| Crystal | Space group | Case | experimental value | Method | Remark | Result |
|---|---|---|---|---|---|---|
| KNbS3 | P21/m | - | - | HSE | - | computed minimum vertical gap between the valence and conduction bands 1.26 eV; computed band gap with SOC 1.19 eV |
| In3YLa5 | No. 193 | - | - | r²SCAN | metallic, and in good metals electrons carry most of the heat | bulk modulus divided by modulus of rigidity 2.15; longitudinal elastic wave velocity (vl) 3.12 km s⁻¹; shear wave velocity 1.67 km s⁻¹; mean acoustic wave velocity 1.87 km s⁻¹; Debye temperature 175 K; κL,min 0.35 W/(m·K) |
| TiBa2Se3S | No. 71 | - | - | r2SCAN+rVV10 | - | intraband plasma frequency 0.38 eV; RMS Fermi velocity 2.33 ×10⁵ m/s; resistivity–mean free path product (ρλ) 893 ×10⁻¹⁶ Ω m²; min. plasma freq. 0.05 eV; maximum plasma frequency 0.49 eV; resistivity–mean free path product along the best axis 580 ×10⁻¹⁶ Ω m² |
| AmAl3SrO7 | No. 35 | - | - | r2SCAN shifted to the HSE06 gap | - | long-wavelength refractive index 1.69; clamped-ion dielectric permittivity ε(∞) 2.87; real part of the complex refractive index at 589 nm 1.71; long-wavelength refractive-index anisotropy 0.031; birefringence at 589 nm 0.033; Abbe number (νd) 62 |
| CoSi2(111)/monolayer WS2 junction | - | - | - | r2SCAN+rVV10 with HSE06 band edges | this method failed a lab check: a barrier's change between two contacts, against spectra | n-SBH 1.285 eV; p-SBH 0.781 eV |
| ordered Hf0.5Zr0.5In0.5Al0.5 | No. 99 | - | - | GGA-PBEsol | - | minimum optical phonon frequency ω_min at the Γ point (imaginary modes negative) 91.19 cm-1 |
| ordered Ba0.5Ca0.5SnO3 | No. 31 | - | - | r²SCAN | - | O 2p orbital occupancy per atom 5.2; band center ε_2p − E_VBM of occupied O states -1.62 eV |
| Cs3ZnH5 | I4/mcm | Cs vacancy, site 8h at 0.18 0.68 0 | - | r2SCAN with HSE06 band edges | further charges may be stable | ε(-1/0) − Ev 0.63 eV; Ec − ε(-1/0) 3.08 eV |
| magnesium orthoborate | No. 58 | B-site Si | - | r2SCAN with HSE06 band edges | - | ZPL position for hole capture by a center of charge -1 5.07 eV; structural relaxation energy after a defect of charge -1 captures a hole 2.06 eV; ⟨ħω⟩ (h⁺ capture, initial q = -1) 89 meV; classical hole capture barrier from the configuration coordinate diagram (initial charge -1) 1.10 eV; PL peak position for radiative hole capture by the -1 charge state 3.01 eV; photoluminescence linewidth at room temperature for recombination of a valence-band hole with the defect in charge state -1 1.04 eV |
| gamma-silver iodide | - | - | refractive index 2.22 (sphalerite, at 589 nm); AgI (iodyrite, P63mc): size of the birefringence 0.01 (single crystal, at 589 nm) | RPBE | of the electrons alone, at long wavelengths | refractive index n 2.16; birefringence δ 0.000 |
| AuNi3 | No. 12 | - | - | GGA-PBEsol | - | average DOS within approximately ±0.4 eV of the Fermi level 1.474 states/eV per atom; electron spin polarization in an energy window around EF -59.11 %; maximum spin magnetic moment on a single atom 0.576 μ_B |
| GaRh2CaP | No. 107 | - | - | r²SCAN | - | interband part of Im ε(ω) at a photon energy of 0.5 eV 20; interband part of Im ε(ω) at a photon energy of 0.75 eV 31; interband part of Im ε(ω) at a photon energy of 1 eV 19; interband part of Im ε(ω) at a photon energy of 1.25 eV 16; interband part of Im ε(ω) at a photon energy of 1.5 eV 15; interband part of Im ε(ω) at a photon energy of 2 eV 19 |
| Ni2Y2O7(211) surface | No. 227 | nonmagnetic calculation | - | r2SCAN+U | may be polar | surface energy 1.89 J/m² |
| C16H26O2S2 | No. 2 | - | - | r2SCAN+rVV10 | - | ΔE_hull 118 meV atom⁻¹; cohesive energy per atom 4.44 eV per atom; D_calc 1.32 g/cm3 |
| CuPtCa3 | No. 59 | - | - | r²SCAN | - | cell volume per atom 25.7 Å3/atom |
| ZnMg2La8 | No. 12 | - | - | r²SCAN | - | intraband plasma frequency 2.42 eV; RMS Fermi velocity 2.76 ×10⁵ m/s; resistivity–mean free path product (ρλ) 24.7 ×10⁻¹⁶ Ω m²; min. plasma freq. 2.14 eV; maximum plasma frequency 2.56 eV; resistivity–mean free path product along the best axis 21.8 ×10⁻¹⁶ Ω m² |
| Mg3Zn3S4Te2 | P3m1 | - | - | HISS | - | computed energy band gap 1.48 eV |
| CFTS(001) surface | No. 121 | outermost layer half a plane of Cu, subsurface 2 S, from the bulk band edges | - | r²SCAN | - | VBM depth below vacuum 4.91 eV |
| UHg2Cl5 | No. 139 | - | - | r2SCAN+rVV10 | - | free-carrier plasma energy without interband screening 2.97 eV; smallest principal Drude plasma energy ħω_p 0.18 eV; lowest plasmon energy ħω_pl 2.76 eV; energy width of the transparent range above the plasmon 0.63 eV; solar energy absorption of an opaque layer 64 % |
| CaC6 | R-3m | holes | - | HSE06 with spin–orbit coupling | - | Seebeck coefficient S at room temperature and doping concentration 1e+18 cm⁻³ -2 uV/K; Seebeck coefficient S at room temperature and doping concentration 1e+19 cm⁻³ -2 uV/K; Seebeck coefficient S at room temperature and doping concentration 1e+20 cm⁻³ -2 uV/K; Seebeck coefficient S at room temperature and doping concentration 1e+21 cm⁻³ -2 uV/K |
| Pd(001)/Y2SiO5(−111) interface | - | - | - | r2SCAN+rVV10 | - | separation between the metal and substrate slabs 1.66 Å |
| diiron silicide | No. 63 | - | - | r²SCAN | - | reflectance at a wavelength of 450 nm 47 %; reflectance at a wavelength of 550 nm 49 %; reflectance at a wavelength of 633 nm 52 %; reflectance at a wavelength of 650 nm 52 % |
| Ni4TbP2 | No. 136 | - | - | r²SCAN | - | interband part of Im ε(ω) at a photon energy of 0.5 eV 106; interband part of Im ε(ω) at a photon energy of 0.75 eV 51; interband part of Im ε(ω) at a photon energy of 1 eV 29; interband part of Im ε(ω) at a photon energy of 1.25 eV 25; interband part of Im ε(ω) at a photon energy of 1.5 eV 20; interband part of Im ε(ω) at a photon energy of 2 eV 14 |
| Sn3ZnPt4Sr2 | No. 115 | - | - | r²SCAN | - | Sr 4d contribution to N(EF) in states per eV per Sr atom 0.46; Pt 5d contribution to N(EF) in states per eV per Pt atom 0.30; Zn 3d contribution to N(EF) in states per eV per Zn atom 0.008; Sn 5s contribution to N(EF) in states per eV per Sn atom 0.056; Sn 5p contribution to N(EF) in states per eV per Sn atom 0.60 |